| Formula | Space group | Theory | Result |
|---|---|---|---|
| potassium beryllium phosphide (KBe₄P₃) | P4/mmm | DFT-r2SCAN | field gradient Vzz (K) -1.11 ×10²¹ V/m²; field gradient's asymmetry (K) 0.00; quadrupole coupling size (K) 1.62 MHz; highest NQR line (K) 0.810 MHz; field gradient Vzz (Be) -0.46 ×10²¹ V/m²; field gradient's asymmetry (Be) 0.56 |
| Mg3Zr2Pt2 | R-3m | DFT-r2SCAN | field gradient Vzz (Zr) 8.89 ×10²¹ V/m²; field gradient's asymmetry (Zr) 0.00; quadrupole coupling size (Zr) 37.8 MHz; highest NQR line (Zr) 11.4 MHz |
| MoO₂(HPO₄)·H₂O | P2₁/m | r2SCAN+rVV10 | field gradient Vzz (Mo) -8.41 ×10²¹ V/m²; field gradient's asymmetry (Mo) 0.86; quadrupole coupling size (Mo) 4.47 MHz; highest NQR line (Mo) 1.21 MHz; field gradient Vzz (P) -2.22 ×10²¹ V/m²; field gradient's asymmetry (P) 0.77 |
| La₂InSn₅ intermetallic | Pbam | DFT-r2SCAN | field gradient Vzz (In) 7.89 ×10²¹ V/m²; field gradient's asymmetry (In) 0.09; quadrupole coupling size (In) 147 MHz; highest NQR line (In) 24.5 MHz |
| platinum gallium silicide (Pt₂GaSi) | Pmmn | DFT-r2SCAN | field gradient Vzz (Ga) 3.38 ×10²¹ V/m²; field gradient's asymmetry (Ga) 0.89; quadrupole coupling size (Ga) 14.0 MHz; highest NQR line (Ga) 7.85 MHz; field gradient Vzz (Si) -0.67 ×10²¹ V/m² |
| barium calcium iridium oxide (Ba₄CaIr₃O₁₂) | C2/m | DFT-r2SCAN | field gradient Vzz (Ca) -0.30 ×10²¹ V/m²; field gradient's asymmetry (Ca) 0.40; quadrupole coupling size (Ca) 0.299 MHz; highest NQR line (Ca) 0.063 MHz |
| CaPtGeSi | Cmcm | DFT-r2SCAN | field gradient Vzz (Ca) 1.55 ×10²¹ V/m²; field gradient's asymmetry (Ca) 0.27; quadrupole coupling size (Ca) 1.53 MHz; highest NQR line (Ca) 0.326 MHz; field gradient Vzz (Ge) 5.46 ×10²¹ V/m² |
| barium calcium germanide (BaCa₄Ge₃) | P4/mmm | DFT-r2SCAN | field gradient Vzz (Ba) 6.94 ×10²¹ V/m²; field gradient's asymmetry (Ba) 0.00; quadrupole coupling size (Ba) 39.6 MHz; highest NQR line (Ba) 19.8 MHz; field gradient Vzz (Ca) -0.50 ×10²¹ V/m²; field gradient's asymmetry (Ca) 0.95 |